Au₈Nb (110) (I4/mmm, no. 139)
functional: r²SCAN
work function φ: 5.0 eV